Computed values

The Si 2p core level of Cr5Si3 (I4/mcm, tetragonal) (reference: silicon, in space group 227) was studied in DFT (r2SCAN), where its core-level binding energy referenced to the Fermi level equals 98.80 eV, its XPS binding energy shift equals 0.01 eV, its ΔBE (initial-state contribution) equals 0.22 eV and its screening contribution to ΔE_B equals -0.21 eV.